DFT results

| compound | space group | system | method | softest optical mode frequency at q = 0 (negative if unstable) [cm^-1] |
|---|---|---|---|---|
| ZnSr2S2F2 | P-4m2, No. 115 | - | DFT (LDA) | 99.59 |
| Cr2NbTa3 | P4/mmm, No. 123 | lattice fixed to that of Ta3NbMo2 | SevenNet-0 (machine-learned potential) | 51.71 |